r²SCAN run on Sc3CoRu2 (space group Cmmm) finished: magnetic moment = 0.00 μB/formula unit
r²SCAN run on AlTi₈B₁₈ (space group P6/mmm) finished: magnetic moment = 0.00 μB/formula unit
WC run on L12 Ni₃Pd (space group Pm3̄m) finished: magnetic moment = 2.36 μB/formula unit
r2SCAN+U run on CuF₂ (space group Pbca) finished: magnetic moment = 0.00 μB/formula unit
PBEsol+SOC run on Al₅AuMn₄ (space group P4/mmm) (remark: another spin order may be lower) finished: magnetic moment = 8.62 μB/formula unit
r²SCAN run on PtSc₄Te (space group P2₁/m) (remark: the magnetic order is undecided) finished: magnetic moment = 0.44 μB/formula unit
HSE run on MnNa₂RbO₄ (space group I4̄) (remark: another spin order may be lower) finished: magnetic moment = 2.0 μB/formula unit
GGA-PBE run on ZnMn₃N (space group Pm3̄m) (remark: other calculations of this phase find no net moment) finished: magnetic moment = 4.07 μB/formula unit
LAK run on CrO2 (space group P42nm) (remark: not the ground state) finished: magnetic moment = 0.00 μB/formula unit
r²SCAN run on PrNd3 (space group I4/mmm) (remark: 4f moments left out) finished: magnetic moment = 0.00 μB/formula unit
HSE run on SnTiO₃ (space group R3̄) finished: magnetic moment = 0.00 μB/formula unit
r²SCAN run on Zr₃LaN₅ (space group Cmcm) finished: magnetic moment = 0.00 μB/formula unit
r2SCAN+U run on TiMnCaN₃ (space group C2/m) finished: magnetic moment = 0.00 μB/formula unit
GGA-PBEsol run on SnMn₇ (space group I4/mmm) (remark: not the ground state; doubtful) finished: magnetic moment = 6.04 μB/formula unit
r²SCAN run on FeAu5 (space group C2/m) (remark: other calculations of this phase find no net moment) finished: magnetic moment = 3.27 μB/formula unit
GGA-PBEsol run on Sn₃Sr₂Ba₂Si (space group Imm2) finished: magnetic moment = 0.00 μB/formula unit